Computed values

r²SCAN gives Ti₂Rh₂Sn in P4/mbm an energy above the hull (EAH) of 57 meV/atom, a cohesive energy Ec of 5.41 eV/atom, a N(EF) of 0.23 per eV per atom, a Sommerfeld constant without mass enhancement of 2.70 mJ/(mol K²), a ρ of 8.56 g/cm³ and a DFT+SOC formation energy of -0.703 eV/atom. PET-MAD, harmonic, at constant volume, on a structure that the potential relaxed and DFT didn't predicts that Ge₂S₃F₂ in C222₁ has a MLIP harmonic CV(298 K) of 149.1 J/(mol K). r²SCAN predicts that LaYCuZn in P4mm has an energy above the hull (EAH) of 33 meV/atom, a cohesive energy Ec of 3.61 eV/atom, a N(EF) of 0.74 per eV per atom, a Sommerfeld constant without mass enhancement of 6.96 mJ/(mol K²) and a ρ of 6.32 g/cm³. PBEsol+DMFT gives V₄Pd₄AgAu₃ in C2 ((001) plane strained biaxially by -1%) a Sommerfeld coefficient γ of 36.49 mJ/(mol K²). PBEsol predicts that Zr₂O in P-3m1 has a S(298.15 K) of 78.63 J/(mol K). PBEsol+DMFT gives Ba4NiAgO8 in Cmmm (-2% uniaxial strain along [100]) a Sommerfeld coefficient γ of 3.96 mJ/(mol K²). r2SCAN+rVV10 predicts that Na₂CeSnBr₈ in P2/m has an energy above the hull (EAH) of 82 meV/atom, a cohesive energy Ec of 3.34 eV/atom, a N(EF) of 0.71 per eV per atom, a Sommerfeld constant without mass enhancement of 20.0 mJ/(mol K²), a ρ of 4.05 g/cm³ and a DFT+SOC formation energy of -1.502 eV/atom. r²SCAN predicts that Sr₂Ag₄Zn₃ in Fmmm has an energy above the hull (EAH) of 78 meV/atom, a cohesive energy Ec of 2.34 eV/atom, a N(EF) of 0.43 per eV per atom, a Sommerfeld constant without mass enhancement of 9.00 mJ/(mol K²) and a ρ of 7.02 g/cm³. r2SCAN+rVV10 predicts that C7H3N2NaO6 in P3121 has a heat capacity at constant volume (50 K) of 55 J/(mol K), a heat capacity at constant volume (100 K) of 106 J/(mol K), a heat capacity at constant volume (200 K) of 173 J/(mol K), a heat capacity at constant volume (298 K) of 226 J/(mol K), a heat capacity at constant volume (600 K) of 338 J/(mol K) and a heat capacity at constant volume (1000 K) of 403 J/(mol K). r2SCAN, harmonic predicts that Be₁₅In₂Ge₁₅N₃₂ in P1 has a r2SCAN ratio of the top to the bottom of the first phonon gap (1 if gapless) of 1.23, a ZPVE (r²SCAN) of 97.3 meV/atom and a phonon entropy at 298 K calculated with r2SCAN of 710 J/(mol K). r²SCAN predicts that BaRuIrP2 in I-4m2 has an energy above the hull (EAH) of 0.0 meV/atom, a cohesive energy Ec of 5.52 eV/atom, a N(EF) of 0.33 per eV per atom, a Sommerfeld constant without mass enhancement of 3.85 mJ/(mol K²), a ρ of 8.16 g/cm³ and a DFT+SOC formation energy of -1.063 eV/atom. PBEsol+DMFT gives Co₃Ni in P6₃/mmc (under 8 GPa) a Sommerfeld coefficient γ of 76.72 mJ/(mol K²). PBEsol+DMFT gives ZrNb₂WC₄ in C2/m a Sommerfeld coefficient γ of 7.544 mJ/(mol K²). ab initio molecular dynamics (r2SCAN, at a learned potential's melting point) gives Sc₃CuSi₃ in C2/m an AIMD enthalpy change on melting of 238.0 kJ/mol, a solid-to-liquid volumetric change at the melting point of 8.5 %, a mean atomic volume of the crystal at the computed melting point from first-principles molecular dynamics of 18.24 Å³/atom, a melt density from ab initio molecular dynamics at the calculated melting temperature of 3.39 g/cm³, an average atomic diffusion coefficient in the melt at the calculated melting point (AIMD) of 2.6 10⁻⁵ cm²/s and a DFT-MD melt DOS(EF) at the computed melting point of 0.63 per eV and atom. PBEsol+DMFT predicts that W₃Ti in Pm-3n has a Sommerfeld coefficient γ of 12.048 mJ/(mol K²). r2SCAN+rVV10 predicts that CsPdCl₃ in Ibam has a heat capacity at constant volume (50 K) of 56.5 J/(mol K), a heat capacity at constant volume (100 K) of 86.0 J/(mol K), a heat capacity at constant volume (200 K) of 110.0 J/(mol K), a heat capacity at constant volume (298 K) of 117.5 J/(mol K), a heat capacity at constant volume (600 K) of 123.0 J/(mol K) and a heat capacity at constant volume (1000 K) of 124.0 J/(mol K).